Calculated properties

* CoAg2Al2 (R-3m), spins ferromagnetic: LAK (remark: doubtful: it includes the strain energy of another functional's geometry) E_f 0.0 eV/atom
* yttrium scandium indium nitride (YScIn2N4) (P4mm): DFT (LDA) harmonic average of the effective mass of holes over crystal directions 0.752 m_0
* Gd4 Li1 N3 O2 (P3m1): DFT-r2SCAN maximum on-site magnetic moment 6.91 μ_B, magnetization 2.21 T, energy change from FM to the most stable non-FM ordering 0.0 meV per magnetic atom
* Li-Ca-Pd compound LiCaPd (Pnma), wavelength: 633, thickness: 10: DFT-PBEsol minimum plasma frequency over polarization directions 3.27 eV, power reflection coefficient at 633 nm 57 %, plasmonic quality factor −ε1/ε2 at 633 nm 0.42, L* 79, colour coordinate a* 0.00, b* value 4
* F1 Hf1 N1 (Fmmm): r²SCAN+rVV10 net spin moment 0.0 μ_B/atom
* TiPN3 (Pmc21): DFT-r2SCAN dh 2.0 pC/N, minimum principal converse piezoelectric coefficient d with the field along the polar axis -4.0 pC/N, max. piezoelectric shear coefficient d_shear 22.2 pC/N, maximum thickness-shear electromechanical coupling coefficient k² 8.8 %
* ordered AlSe0.5S0.5, atomically thin sheet: DFT-PBE computed minimum direct band gap 2.681 eV
* copper iodide (CuI), atomically thin sheet, parallel-stacked bilayer, I on top of Cu: revPBE+D3(BJ) interlayer binding energy of the bilayer 0.472 J/m²